Simulation summary

[r2SCAN] MgNi (Pm-3m): ε1 at 633 nm = -8.2, imaginary dielectric function ε2(633 nm) = 11
[r2SCAN] W2Au (C2/m): elastic Debye temperature θD = 265.1 K
[r2SCAN] LaMgCu₁₇ (R3m): N_5d(EF) of La in states/(eV·La atom) = 0.65, N_4f(EF) of La in states/(eV·La atom) = 0.085, N_3d(EF) of Cu in states/(eV·Cu atom) = 0.086
[r2SCAN with HSE06 band edges] ErMoO₄Cl (C2/m), vacancy on the Er sublattice (remark: further charges may be stable): N_unpaired (excluding 4f, q = +1) = 0.00, N_unpaired (excluding 4f, q = -1) = 0.00, N_unpaired (excluding 4f, q = -2) = 1, N_unpaired (excluding 4f, q = -3) = 0.00
[r2SCAN] ScVO₃ (R3̄): formation enthalpy = -3.20 eV per atom
[r2SCAN] MgNiZn (I4mm): hyperbolic spectral bandwidth Δ(ħω) = 0.00 eV, average interband contribution to Im(ε) in the 800–2500 nm range = 24
[r2SCAN] MgAg₅ (P6̄2m): lightness (L*) = 96, a* coordinate in CIELAB color space = -1, b* (CIELAB color) = 2, C* (CIELAB color) = 2
[r2SCAN+rVV10] Cs2AlCl5 (P21/c): distance between the nearest aluminum and chlorine atoms = 2.13 Å, distance between the nearest cesium and chlorine atoms = 3.27 Å